Computed values

[DFT-r2SCAN] tetragonal MgGeN₂ [I-42d]: electron Frohlich coupling = 0.592, electron polaron binding = 56 meV, electron polaron mass = 0.28 m_e, hole Frohlich coupling = 1.31, hole polaron binding = 126 meV, mean longitudinal polar phonon = 94 meV
[DFT-r2SCAN] tetragonal CaScTiIr₂ [I-4m2]: quadrupole coupling size (Sc) = 14.8 MHz, highest NQR line (Sc) = 3.17 MHz, field gradient Vzz (Ti) = 2.27 ×10²¹ V/m², field gradient's asymmetry (Ti) = 0.00, quadrupole coupling size (Ti) = 13.6 MHz, highest NQR line (Ti) = 2.90 MHz
[r2SCAN+rVV10] monoclinic V₇Te₁₂ [C2/m]: mean Bader charge (V) = 1.12 e, mean Bader charge (Te) = -0.65 e
[DFT-r2SCAN] rhombohedral PdNb₃S₆ [R-3]: mean Bader basin volume (Pd) = 15.8 Å³, mean Bader basin volume (Nb) = 12.4 Å³, mean Bader basin volume (S) = 22.0 Å³